r2SCAN predicts that MgRhSn4 (I4/mcm) has a states at the Fermi level per eV per atom of its element (Rh 4d) of 0.67, a states at the Fermi level per eV per atom of its element (Sn 5s) of 0.14 and a states at the Fermi level per eV per atom of its element (Sn 5p) of 0.30. r2SCAN+rVV10 gives MgTi2O5(001) (Cmcm) covered by Bi2Se3(0001) (R-3m) a work of separation of 0.338 J/m², a shortest distance across of 2.81 Å and an interface dipole of 0.00923 eV. HSE06 predicts that Li3Ba2USe6 (C2/m) has a theoretical band gap of 2.17 eV. r2SCAN gives AgNa2LaI6 (R3) a theoretical smallest direct gap of 3.183 eV. HSE06 + spin-orbit coupling predicts that n-type carriers in SrAg2F8 (I422) has a Seebeck coefficient at 600 K (doping 1e+18 per cm³) of -791 μV/K, a Seebeck coefficient at 600 K (doping 1e+19 per cm³) of -593 μV/K, a Seebeck coefficient at 600 K (doping 1e+20 per cm³) of -395 μV/K and a Seebeck coefficient at 600 K (doping 1e+21 per cm³) of -198 μV/K. r2SCAN+rVV10 predicts that Ir(111) on SnO2(100) (rutile structure) has a spacing of 1.83 Å. r2SCAN gives MnAl2 (P4/mmm) (remark: doubtful) a shear modulus (Hill average) of 71.38 GPa, a Young's modulus (Hill average) of 169.4 GPa, an elastic constant C11 of 220.7 GPa, an elastic constant C12 of -11.40 GPa, an elastic constant C13 of 28.55 GPa and an elastic constant C33 of 298.3 GPa. r2SCAN predicts that Y2Zr4Ga3N3 (C2/c) has a plasma frequency of 2.99 eV, a rms Fermi velocity of 4.07 ×10⁵ m/s, a resistivity times mean free path of 23.8 ×10⁻¹⁶ Ω m², a lowest plasma frequency of 1.57 eV, a highest plasma frequency of 3.65 eV and a resistivity times mean free path along best axis of 16.6 ×10⁻¹⁶ Ω m². PBEsol predicts that Li7TaO6 (R3) (+1.2% (0001) biaxial strain) has an energy relative to the unstrained cell of 1.433 meV/atom and a mean in-plane stress, positive in tension of 2.052 GPa. r2SCAN predicts that ScMgSn (P4/nmm) has a nearest neighbours (Sc–Sn) of 2.93 Å and a nearest neighbours (Mg–Sn) of 2.96 Å. r2SCAN gives Zr3NiRhPdAl3 (P-6) a resistivity at 300 K (a) of 200 μΩ cm and a resistivity at 300 K (c) of 17 μΩ cm. r2SCAN gives La2AuIn8 (P4/mmm) a permittivity at 633 nm (ε1) of -16 and a permittivity at 633 nm (ε2) of 25. r2SCAN+rVV10 predicts that La5SeS4 (Immm) has a reflectance (450 nm) of 25 %, a reflectance (550 nm) of 23 %, a reflectance (633 nm) of 61 % and a reflectance (650 nm) of 65 %. r2SCAN predicts that BaIn6Si2 (P4/mmm) has a volume of 26.0 Å³/atom. r2SCAN+D3(BJ) gives ordered Al3Te3.5Se0.5 (Pm) (external pressure of 2 GPa) a lattice constant a of 6.887 Å, a lattice constant b of 3.923 Å, a lattice constant c of 13.15 Å, a density of 5.390 g/cm³, a mean distance to the nearest neighbour of 2.659 Å and a shortest distance from Al to its first shell of neighbours of 2.546 Å. r2SCAN predicts that ScPd3Cu2 (Cmmm) has a colour CIELAB (L*) of 79, a colour CIELAB (a*) of 0.00, a colour CIELAB (b*) of 7 and a colour CIELAB (C*) of 7. PET-OMat-S (machine-learned potential) gives Ru2AgNiAl4 (P4mm) a bulk modulus of 140 GPa. GW (G0W0@r2SCAN) predicts that Ag3Cu3P2S8 (P1) has a quasiparticle weight at valence top of 0.73 and a quasiparticle weight at conduction bottom of 0.78. PET-OMat-S (machine-learned potential) gives Mg2CoZn2In (C2/m) (remark: without LO-TO splitting) a top optical phonon of 278 cm-1. HSE06 gives cobalt substituting for silicon in SiNO glass (atomic ratio Si:N:O = 40:40:20) (avg. over sites) (remark: this method failed its lab check in oxides; a learned potential made the glass; often metastable) a transition level below conduction band (+1/0) of 4.45 eV. r2SCAN gives EuZnIO6 (P312) a quadrupole coupling size (I) of 11.1 MHz, a highest NQR line (I) of 3.09 MHz, a field gradient Vzz (O) of 13.8 ×10²¹ V/m², a field gradient's asymmetry (O) of 0.40, a quadrupole coupling size (O) of 8.52 MHz and a highest NQR line (O) of 2.48 MHz. r2SCAN+U and HSE06 predicts that AlCrSbO6 (P42nm) has an electronic permittivity of 5.00, an ionic permittivity of 13.0, a refractive index of 2.24, a birefringence of 0.064, a reflectance below the gap of 0.146 and an electronic polarisability of 12.2 Å³ per formula unit. r2SCAN gives NaAg2Be2F7 (R32) a mean electron mass of 0.83 m_e. r2SCAN gives Cs3Mg2CoH9 (C2/m) an energy of formation of -0.29 eV/atom. HSE06 + spin-orbit coupling gives the InxGa1−xAs (x = 0.3125)/GaAs1−xPx (x = 0.5) heterojunction grown on GaAs(001) an electron barrier from the first layer into the second of 0.574 eV, a hole barrier from the first layer into the second of 0.282 eV, a theoretical first layer's gap of 0.878 eV and a theoretical second layer's gap of 1.734 eV. r2SCAN+rVV10 predicts that Na2CeSnI8 (P2/m) has a mean Bader basin volume (Na) of 10.0 Å³, a mean Bader basin volume (Ce) of 21.7 Å³, a mean Bader basin volume (Sn) of 22.8 Å³ and a mean Bader basin volume (I) of 52.1 Å³. r2SCAN+rVV10 gives Rb3Nd2HoTe6 (C2/m) (remark: 4f levels left out) an energy above hull of 3 meV/atom and a density of 5.37 g/cm³. r2SCAN + spin-orbit coupling predicts that YCoPd2Ga4 (R-3m) has an orbital moments (spins along a, Co) of 0.063 μB. Experiment gives CuZn (Pm-3m) a formation enthalpy of -23.45 kJ/mol (β′, 298 K). OFR2 predicts that B2 CuZn has an energy of formation of -0.10 eV/atom. r2SCAN predicts that Ba2MnPt3Sn4 (P-4m2) has a states at Fermi level with spin-orbit coupling of 0.48 per eV per atom. r2SCAN with HSE06 band edges gives a scandium vacancy in xenotime-type scandium arsenate (remark: further charges may be stable) a unpaired electrons (charge +1) of 0.00, a unpaired electrons (charge -1) of 0.00, a unpaired electrons (charge -2) of 1 and a unpaired electrons (charge -3) of 0.00. r2SCAN predicts that Au3Ba on amorphous HfO2 (remark: a learned potential made the glass) has a work function of the parted electrode of 2.36 eV and a unrelaxed work of separation of 1.61 J/m².